Calculated properties

Task: estimate the r²SCAN result for Li2S [Pnma].
Answer: shear modulus 22.6 GPa, Young's modulus 57.3 GPa, Poisson ratio 0.27, density 1.77 g/cm³, hydrostatic bulk modulus 41.6 GPa and universal anisotropy index 2.6
Experimentally, it has a bulk modulus of 137 GPa (anti-PbCl2 type). Experimentally, Li2S (fluorite, Fm-3m) has a density of 1.63 g/cm³ (X-ray).

Q: What does r²SCAN give for ScZrTi2As2 [I4mm]?
A: The shear modulus is 79.3 GPa, the Young's modulus is 197 GPa, the Poisson ratio is 0.24, the density is 5.94 g/cm³, the hydrostatic bulk modulus is 127 GPa and the universal anisotropy index is 0.58.